Simulation summary

Task: estimate the HSE06 with spin-orbit coupling result for hexagonal HgP₂ (P6₃/mmc, hexagonal).
Answer: excess of the least direct gap over the band gap by HSE06 with spin-orbit coupling 0.20 eV and narrowing of HSE06's band gap by spin-orbit coupling 0.13 eV